Computed values

According to r2SCAN, Zr2Ni4InAl [P-3m1] has a resistivity times mean free path along worst axis of 13.8 ×10⁻¹⁶ Ω m².
According to r2SCAN, V3TaC2As2 [P3m1] has a resistivity times mean free path along worst axis of 13.7 ×10⁻¹⁶ Ω m².
According to r2SCAN, Co5Fe2 [P-1] has a resistivity times mean free path along worst axis of 8.15 ×10⁻¹⁶ Ω m² and a spin polarisation of current of 63 %.
At the r2SCAN+rVV10 level, Sc3YCa3Te8 [R-3m] shows a resistivity times mean free path along worst axis of 41.8 ×10⁻¹⁶ Ω m².
At the r2SCAN level, Ir5RuLa8 [I-4] shows a resistivity times mean free path along worst axis of 40.9 ×10⁻¹⁶ Ω m².
At the r2SCAN level, GaNi2La6 [Immm] shows a resistivity times mean free path along worst axis of 34.5 ×10⁻¹⁶ Ω m².
At the r2SCAN level, In9Pt2Ba3 [Immm] shows a resistivity times mean free path along worst axis of 40.7 ×10⁻¹⁶ Ω m².
At the r2SCAN+rVV10 level, BiNi2Te3 [R-3m] shows a resistivity times mean free path along worst axis of 31.8 ×10⁻¹⁶ Ω m².
At the r2SCAN level, InLa4Ge3 [Pmm2] shows a resistivity times mean free path along worst axis of 68.7 ×10⁻¹⁶ Ω m² and a spin polarisation of current of 1 %.
According to r2SCAN, orthorhombic tungsten semicarbide has a resistivity times mean free path along worst axis of 14.6 ×10⁻¹⁶ Ω m².
According to r2SCAN, LuB2C2 [P4/mbm] has a resistivity times mean free path along worst axis of 15.9 ×10⁻¹⁶ Ω m².
At the r2SCAN level, Mg5ScY4 [P4/mmm] shows a resistivity times mean free path along worst axis of 24.6 ×10⁻¹⁶ Ω m².
According to r2SCAN, Fe2MgSc6 [Immm] has a resistivity times mean free path along worst axis of 38.1 ×10⁻¹⁶ Ω m² and a spin polarisation of current of 31 %.
At the r2SCAN level, Zn6Cu6Ti [Immm] shows a resistivity times mean free path along worst axis of 21.0 ×10⁻¹⁶ Ω m².
According to r2SCAN, Ga3AgLa4 [P4/mmm] has a resistivity times mean free path along worst axis of 29.4 ×10⁻¹⁶ Ω m².
According to r2SCAN+rVV10, NiTaS5 [Cmcm] has a resistivity times mean free path along worst axis of 274 ×10⁻¹⁶ Ω m².